Simulation summary

Within GGA-PBEsol, Au2Bi in Fd-3m is found to have a min. optical phonon freq. at Γ (imag. as negative) of 19.00 cm^-1, an orientation-averaged linear thermal expansion coefficient α<sub>L</sub>(300 K) of 17.12 ×10⁻⁶ K⁻¹, a Grüneisen coefficient at a temperature of 300 K of 3.209, a heat capacity at constant pressure (300 K) of 78.09 J/(mol K) and an entropy at 298.15 K of 166.86 J/(mol K). NbRuSb half-Heusler was studied in PET-OMAD-S (machine-learned potential), where its min. optical phonon freq. at Γ (imag. as negative) equals 182.5 cm^-1, its orientation-averaged linear thermal expansion coefficient α<sub>L</sub>(300 K) equals 6.818 ×10⁻⁶ K⁻¹, its Grüneisen coefficient at a temperature of 300 K equals 1.676, its heat capacity at constant pressure (300 K) equals 71.04 J/(mol K) and its entropy at 298.15 K equals 95.31 J/(mol K). barium hexaboride (BaB6) in Pm-3m was studied in GGA-PBEsol, where its min. optical phonon freq. at Γ (imag. as negative) equals 188.7 cm^-1, its orientation-averaged linear thermal expansion coefficient α<sub>L</sub>(300 K) equals 4.537 ×10⁻⁶ K⁻¹, its Grüneisen coefficient at a temperature of 300 K equals 0.997, its heat capacity at constant pressure (300 K) equals 96.46 J/(mol K) and its entropy at 298.15 K equals 80.01 J/(mol K). As measured, it has a linear thermal expansion coefficient of 6.8 10⁻⁶/K (CaB6 type, mean value) and a standard entropy of 24.52 cal/(mol K) (298 K). Within GGA-PBEsol, TlYTe2 in R-3m is found to have a min. optical phonon freq. at Γ (imag. as negative) of 47.73 cm^-1, an orientation-averaged linear thermal expansion coefficient α<sub>L</sub>(300 K) of 17.97 ×10⁻⁶ K⁻¹, a CTE perpendicular to c at 300 K of 14.97 ×10⁻⁶ K⁻¹, a linear thermal expansion coefficient parallel to the c axis at 300 K of 23.97 ×10⁻⁶ K⁻¹, a Grüneisen coefficient at a temperature of 300 K of 1.561 and a heat capacity at constant pressure (300 K) of 100.44 J/(mol K). Within PET-OMAD-S (machine-learned potential), HfPtSi in Pnma is found to have a min. optical phonon freq. at Γ (imag. as negative) of 79.47 cm^-1, an orientation-averaged linear thermal expansion coefficient α<sub>L</sub>(300 K) of 8.645 ×10⁻⁶ K⁻¹, a Grüneisen coefficient at a temperature of 300 K of 2.031, a heat capacity at constant pressure (300 K) of 69.42 J/(mol K) and an entropy at 298.15 K of 96.60 J/(mol K). Within PET-OMAD-S (machine-learned potential), Al<sub>2</sub>As<sub>3</sub>Ga in I-4m2 is found to have a min. optical phonon freq. at Γ (imag. as negative) of 75.72 cm^-1, an orientation-averaged linear thermal expansion coefficient α<sub>L</sub>(300 K) of 4.615 ×10⁻⁶ K⁻¹, a Grüneisen coefficient at a temperature of 300 K of 0.557, a heat capacity at constant pressure (300 K) of 135.66 J/(mol K) and an entropy at 298.15 K of 180.66 J/(mol K). Within GGA-PBEsol, AlGeY in I4<sub>1</sub>md is found to have a min. optical phonon freq. at Γ (imag. as negative) of 55.22 cm^-1, an orientation-averaged linear thermal expansion coefficient α<sub>L</sub>(300 K) of 12.35 ×10⁻⁶ K⁻¹, a Grüneisen coefficient at a temperature of 300 K of 1.693, a heat capacity at constant pressure (300 K) of 70.20 J/(mol K) and an entropy at 298.15 K of 96.51 J/(mol K). Within PET-OMAD-S (machine-learned potential), GaIn<sub>2</sub>Sb<sub>3</sub> in I-4m2 is found to have a min. optical phonon freq. at Γ (imag. as negative) of 44.30 cm^-1, an orientation-averaged linear thermal expansion coefficient α<sub>L</sub>(300 K) of 6.184 ×10⁻⁶ K⁻¹, a Grüneisen coefficient at a temperature of 300 K of 0.656, a heat capacity at constant pressure (300 K) of 145.08 J/(mol K) and an entropy at 298.15 K of 257.10 J/(mol K).